Q: What does r2SCAN + SOC give for FePd2Zn (P4/mmm)?
A: The spin magnetisation is 0.75 T.

Q: What does r2SCAN + SOC give for AlCrS3 (Cmc21)?
A: The spin magnetisation is 0.36 T.

Task: estimate the r2SCAN + SOC result for Mn5Sb2 (Ibam).
Answer: spin magnetisation 0.13 T

Q: What does r2SCAN + SOC give for Co3RuS8 (R-3)?
A: The spin magnetisation is 0.20 T.